First-principles data

RbAgGeF6 (space group P63mc) | DFT-HSE06 | cell volume V: 364.1 Å³ | number of atoms in the cell: 18